1. Hf3GaN in Cmcm: r2SCAN cell volume per atom 16 Å³ per atom
2. C11H8Cl2N2OS in P-1: HSE06 calculated smallest valence-to-conduction band separation at the same k-point 4.47 eV, calculated E_gap with SO coupling 4.47 eV
3. CaMgGeO4 in Pnma: G0W0 from r²SCAN, before the exciton calculated Eg (G0W0, no excitonic correction) 6.78 eV
4. Sb3Te2S2(310) slab in C2/m: r²SCAN+rVV10 electron work function 4.3 eV
5. copper sulfate (CuSO4) in Pban: r²SCAN+rVV10 electron effective mass along [001] 5.1 m0, electron effective mass me* along the a direction 7.6 m0, electron mass parallel to the b-axis 14 m0
6. B20 TcSi: r2SCAN intraband plasma frequency Ωp 3.2 eV, root-mean-square Fermi velocity 0.28 ×10⁶ m/s, N(EF) for both spins 0.64 per eV per atom, λ 0.57, transport electron-phonon coupling constant 0.60, λtr-weighted median phonon energy 21 meV
7. SrNi2O4 in P21/m, 300 K: r²SCAN+U phononic part of the thermal conductivity 5.3 W/m-K, isotopically pure lattice thermal conductivity 5.3 W/m-K, κL at 100 nm grain size 4.1 W/m-K, phonon thermal diffusivity 2.0 mm²/s, isochoric heat capacity Cv 2.66 MJ/(m³ K), heat-capacity-weighted phonon–phonon linewidth in per cent of frequency 1.9
8. MgInCrO4 in P4122: HSE06 maximum absolute site-projected moment within Cr spheres 2.49 μ_B
9. In3PAs2 in Pm, Pm order with 44% unlike pairs: GFN1-xTB (tight binding) Debye temperature from elastic constants 184.9 K
10. MgCd3Te4 in P-43m, Cd on Te's site, in the growth that favours it most: r²SCAN+rVV10 with HSE06 band edges (remark: further charges may be stable) defect formation enthalpy with the Fermi energy at midgap 2.33 eV
11. Cs3TmY2Te6 in C2/m: r²SCAN+rVV10 shifted to the HSE06 gap (remark: 4f levels left out) calculated absorption onset relative to the band gap 0.93 eV, direct-transition absorption onset at α = 10 × 10⁴ cm⁻¹ 2.96 eV, absorption coefficient at 589 nm from direct transitions 0.00 per μm, η_max of an ideal 0.5 μm thick solar cell (direct transitions only) 4.0 %
12. K2Zn3AlF12 in R-3m: r2SCAN Zn-3d N(EF) per eV per Zn atom 0.22, Al-3p N(EF) per eV per Al atom 0.00, F-2p N(EF) per eV per F atom 0.098
13. ScHf3 in P63/mmc: r2SCAN formation energy per atom 0.0 eV/atom
14. BaSrCaFeO6 in F-43m: r²SCAN+U N(EF) 0.39 per eV per atom
15. copper(I) dicyanamide (CuC2N3) in Cmcm, V_N center, Wyckoff site 4c, atomic coordinates 0, 0.28, 0.25: r²SCAN+rVV10 with HSE06 band edges zero-phonon line for hole capture in charge state 0 1.78 eV, relaxation energy for hole capture in charge state 0 0.33 eV, mean energy of the phonons coupled to hole capture by a centre of charge 0 150 meV, classical activation barrier to radiationless hole capture at a centre of charge 0 1.57 eV, vertical emission energy for radiative hole capture by the 0 state 1.45 eV, photoluminescence linewidth at 300 K for recombination of a valence-band hole with the defect in charge state 0 0.53 eV
16. Tl4GeS4 in Cc: r²SCAN+rVV10 average Bader charge of Tl 0.59 e, average Bader charge of Ge 1.41 e, average Bader charge of S -0.94 e
17. Zn4SeS2Te in Cm, +3.6% [100] uniaxial strain: r2SCAN (remark: without LO-TO splitting) highest Γ-point phonon frequency 285 cm-1
18. CaMgSn in P-62m: r2SCAN avg. on-site spring constant k of Ca 59 N/m, avg. on-site spring constant k of Mg 58 N/m, avg. on-site spring constant k of Sn 84 N/m
19. thortveitite-type zinc pyrophosphate, Al_Zn center, growth conditions most conducive to defect formation: r²SCAN with HSE06 band edges (remark: further charges may be stable) formation energy in the +1 charge state with the Fermi level at the valence band maximum -2.88 eV, formation energy in the 0 charge state with the Fermi level at the valence band maximum 2.50 eV
20. ordered Ru2Si0.5Ge0.5 in Pmn21: PBEsol frequency of the lowest Γ-point optical mode (negative values denote imaginary frequencies) 98.09 cm-1
21. UHSI in R3m: r²SCAN+rVV10 formation energy per atom -1.2 eV/atom
22. TiNbF6 in Fm-3m: PBEsol frequency of the lowest Γ-point optical mode (negative values denote imaginary frequencies) 28.11 cm-1
23. LuRu3O9 in P21/m: r2SCAN net magnetization 0.0 μ_B/atom
24. Sr2Pb2ErCu3O8 in P4/mmm: r²SCAN+U average Bader charge of Sr 1.61 e, average Bader charge of Pb 1.17 e, average Bader charge of Er 2.20 e, average Bader charge of Cu 0.91 e, average Bader charge of O -1.31 e